DFT results

| Formula | Functional | Result |
|---|---|---|
| In$_{6}$WO$_{12}$(11$\bar{2}$0)/Y$_{6}$WO$_{12}$(11$\bar{2}$0) heterostructure | r2SCAN+rVV10 with HSE06 band edges | VBM of In$_{6}$WO$_{12}$ relative to Y$_{6}$WO$_{12}$ -0.34 eV; CBM of In$_{6}$WO$_{12}$ relative to Y$_{6}$WO$_{12}$ -1.03 eV |
| I4/mmm Ba2ZnN2(110) on P63/mmc MoSe2(0001) | r2SCAN+rVV10 with HSE06 band edges | VBM of Ba$_{2}$ZnN$_{2}$ relative to MoSe$_{2}$ 0.662 eV; CBM of Ba$_{2}$ZnN$_{2}$ relative to MoSe$_{2}$ 0.444 eV |